Simulation summary

| crystal | symmetry | method | result |
|---|---|---|---|
| Ag₂PtNiO₄ | P2/m | HSE06 | volume of the unit cell (8 atoms) 102.7 Å³; volume per atom 12.84 Å³ |
| Tc₂Ca₂SrBa₃O₁₂ | P4̄ | r2SCAN | volume of the conventional unit cell 287.5 Å³; number of atoms in the cell 20 |
| BiAu₅Mg₄ | P4/mmm | r2SCAN | volume of the conventional unit cell 188.7 Å³; number of formula units Z 1 |
| CaCO₃ | R32 | PBEsol | unit cell volume (hexagonal axes, 15 atoms) 184.8 Å³; volume per atom 12.32 Å³ |